Q: What does r²SCAN give for Y4Ta2In3C3 (C2/c)?
A: The unit cell volume (48 atoms) is 943.2 Å³ and the volume per atom is 19.65 Å³.

Task: estimate the r²SCAN+rVV10 result for Sn2W8Se13S16 (P-1).
Answer: volume of the unit cell (39 atoms) 871.3 Å³ and volume per atom 22.34 Å³

Task: estimate the r²SCAN result for Hg2Zn3Se4Te (Imm2).
Answer: volume of the unit cell 529.3 Å³ and number of formula units Z 2

Task: estimate the PBEsol result for Heusler ScNi2Al.
Answer: unit cell volume 214.0 Å³ and number of atoms in the cell 16

Q: What does GFN1-xTB (tight binding) give for zinc-blende AlP (F-43m)?
A: The conventional cell volume (Z = 4) is 172.0 Å³.

Task: estimate the r²SCAN result for Ba5Pb3 (I4/mcm).
Answer: volume of the unit cell (32 atoms) 1451 Å³

Task: estimate the r²SCAN result for ZrRuRhPt (Pmmm).
Answer: conventional cell volume (Z = 1) 61.92 Å³ and volume per atom 15.48 Å³

Q: What does r²SCAN give for Sc2HfC3 (Immm)?
A: The unit cell volume (12 atoms) is 152.0 Å³ and the volume per atom is 12.67 Å³.

Q: What does SevenNet-0 (machine-learned potential) give for NiBi2SnO6 (R3)?
A: The unit-cell volume (hexagonal axes, 30 atoms) is 408.8 Å³ and the volume per atom is 13.63 Å³.

Q: What does N12 give for zinc monoselenide (R3m)?
A: The unit cell volume (hexagonal axes, Z = 12) is 540.7 Å³.

Q: What does revTPSS give for PtCu (P63/mmc)?
A: The volume of the conventional unit cell is 53.52 Å³ and the number of formula units Z is 2.

Q: What does PET-OMat-S (machine-learned potential) give for Mn7Ge (Fm-3m)?
A: The unit cell volume (Z = 4) is 385.0 Å³ and the volume per atom is 12.03 Å³.

Q: What does r²SCAN give for BaCaSi2O6 (P4/mmm)?
A: The cell volume V is 100.1 Å³, the number of formula units Z is 1 and the volume per atom is 10.01 Å³.

Q: What does PET-OMat-S+D3(BJ) (machine-learned potential) give for Hg2SSe (Pmn21)?
A: The unit cell volume is 221.7 Å³ and the number of formula units Z is 2.

Task: estimate the SevenNet-0+D3(BJ) (machine-learned potential) result for B2AsSb (P3m1).
Answer: volume of the unit cell (4 atoms) 63.05 Å³

Q: What does r²SCAN give for YbSb2S4 (Pnma)?
A: The conventional cell volume is 678.2 Å³, the number of atoms in the cell is 28 and the volume per atom is 24.22 Å³.

Task: estimate the PBEsol result for LiZrPtGa (F-43m).
Answer: conventional cell volume (16 atoms) 246.6 Å³ and volume per atom 15.41 Å³

Task: estimate the r²SCAN+rVV10 result for TbUSe4 (C2/m).
Answer: volume of the conventional unit cell (Z = 2) 359.3 Å³

Q: What does PBE give for SnZn2O3 (Imm2)?
A: The volume of the conventional unit cell (12 atoms) is 173.9 Å³.

Task: estimate the r²SCAN result for CuBe2 (Fd-3m).
Answer: cell volume (24 atoms) 211.9 Å³ and volume per atom 8.830 Å³

Task: estimate the PBE result for Er4Co3Ga16 (P4/mmm).
Answer: volume of the unit cell 399.3 Å³ and number of formula units Z 1

Task: estimate the PBE result for PbVGe2 (R3m) (remark: not the ground state).
Answer: unit cell volume (hexagonal axes) 263.5 Å³, number of formula units Z 3 and volume per atom 21.96 Å³

Task: estimate the PBEsol result for LiScAuTl (F-43m).
Answer: conventional cell volume (Z = 4) 288.4 Å³

Q: What does r²SCAN give for Co5Ir (P-62m)?
A: The volume of the conventional unit cell is 68.40 Å³, the number of atoms in the cell is 6 and the volume per atom is 11.40 Å³.

Q: What does r²SCAN give for Cs2CuBeF6 (P-1)?
A: The unit cell volume is 352.0 Å³ and the number of atoms in the cell is 20.

Task: estimate the r²SCAN+rVV10 result for Gd2I5 (P21/m).
Answer: unit cell volume 524.7 Å³ and number of formula units Z 2

Q: What does r²SCAN give for rock salt scandium(III) nitride?
A: The cell volume is 91.60 Å³ and the number of atoms in the cell is 8.

Task: estimate the HSE06 result for Ba7SrS8 (P-6m2).
Answer: unit cell volume 507.7 Å³ and number of formula units Z 1

Q: What does r²SCAN+U+rVV10 give for CaCr2F12 (P-1)?
A: The conventional cell volume is 195.0 Å³, the number of formula units Z is 1 and the volume per atom is 13.00 Å³.

Task: estimate the mBEEF result for Al4NP2As (Pmm2).
Answer: volume of the conventional unit cell 142.1 Å³ and number of formula units Z 1

Q: What does HSE06 give for Ba3Mg2Cu2Bi4 (P-3m1)?
A: The unit cell volume (11 atoms) is 356.5 Å³ and the volume per atom is 32.41 Å³.

Task: estimate the r²SCAN result for α-titanium.
Answer: unit cell volume (2 atoms) 34.61 Å³